MgLaCo₂P₂ (P-3m1) by PBEsol+DMFT => electronic heat capacity coefficient γ 10.158 mJ/(mol K²)
ZrNbGaC (P-3m1), P3m1 order with 0% unlike pairs by PBEsol+DMFT => electronic heat capacity coefficient γ 2.608 mJ/(mol K²)
ScPd₅Sb (P4/mmm) by PBEsol+DMFT => electronic heat capacity coefficient γ 3.913 mJ/(mol K²)
YNiZnSi₂ (I-4m2), (100) surface plane, 5.9 Å film by PBEsol+DMFT => electronic heat capacity coefficient γ 9.235 mJ/(mol K²)
1T-VSe₂, +2% uniaxial strain along [0001], other dimensions held by PBEsol+DMFT => electronic heat capacity coefficient γ 12.072 mJ/(mol K²)
BaTcN₃ (Cmcm) by PBEsol+DMFT => electronic heat capacity coefficient γ 4.800 mJ/(mol K²)
Mg₂NiAg (Fm-3m) by PBEsol+DMFT => electronic heat capacity coefficient γ 4.560 mJ/(mol K²)
NbMoIr₂Co₄ (Pm), 1 + 1 superlattice by PBEsol+DMFT => electronic heat capacity coefficient γ 23.752 mJ/(mol K²)
Sc₂NiAl (P4/mmm) by PBEsol+DMFT => electronic heat capacity coefficient γ 6.956 mJ/(mol K²)
W₄CoAl₃ (Cm), on the lattice of Ti4CoAl3 by PBEsol+DMFT => electronic heat capacity coefficient γ 18.432 mJ/(mol K²)
TaNbP₂ (Pmm2), -1.5% biaxial strain in the (010) plane by PBEsol+DMFT => electronic heat capacity coefficient γ 0.516 mJ/(mol K²)
VB₃ (R-3m), -1.6% uniaxial strain along [1-100] by PBEsol+DMFT => electronic heat capacity coefficient γ 0.988 mJ/(mol K²)
Mg₄RhPdGe₂ (P-6m2) by PBEsol+DMFT => electronic heat capacity coefficient γ 3.416 mJ/(mol K²)
TiNbMoAl (P4mm), +5.4% shear strain between [001] and [110] by PBEsol+DMFT => electronic heat capacity coefficient γ 4.708 mJ/(mol K²)
Co5Si (P-3m1) by PBEsol+DMFT => electronic heat capacity coefficient γ 114.30 mJ/(mol K²)
TiRh4Zn2Mg (P4/mmm) by PBEsol+DMFT => electronic heat capacity coefficient γ 7.528 mJ/(mol K²)